First-principles data

GaIr2O6 in P321, No. 150
functional: r²SCAN
calculated fundamental gap including spin–orbit effects: 0.00 eV

Ba3La3YTe8 in R-3m, No. 166
functional: r2SCAN+rVV10
calculated fundamental gap including spin–orbit effects: 0.00 eV

Y2NiOs3 in R-3m, No. 166
functional: r²SCAN
calculated fundamental gap including spin–orbit effects: 0.00 eV

Ba2Pt3In5 in Ibam
functional: r²SCAN
calculated fundamental gap including spin–orbit effects: 0.00 eV